| crystal | space group | method | result |
|---|---|---|---|
| HfCoIn5 | P4/mmm | DFT (r2SCAN) | interband imaginary permittivity ε″ at 3 eV 18; interband imaginary permittivity ε″ at 5 eV 10 |
| La2PdAgAs2O2 | P-4m2 | DFT (r2SCAN) | resistivity × MFP, worst axis 168 ×10⁻¹⁶ Ω m² |